Simulation summary

Task: estimate the r2SCAN+rVV10 result for C18H18Eu2N2O22 in P-1.
Answer: VBM offset between the two spin channels 0.13 eV and conduction band edge splitting ΔEc between spin channels 2.51 eV

Q: What does DFT-r2SCAN give for EuYbH2Br2 in P4mm?
A: The VBM offset between the two spin channels is 0.02 eV and the conduction band edge splitting ΔEc between spin channels is 0.08 eV.

Q: What does r2SCAN+U give for trigonal CsNaUCl6 in P-31c?
A: The VBM offset between the two spin channels is 1.56 eV and the conduction band edge splitting ΔEc between spin channels is 0.91 eV.

Q: What does r2SCAN+U+rVV10 give for triclinic C12H16I3KMnO15 in P1?
A: The VBM offset between the two spin channels is 0.00 eV and the conduction band edge splitting ΔEc between spin channels is 0.00 eV.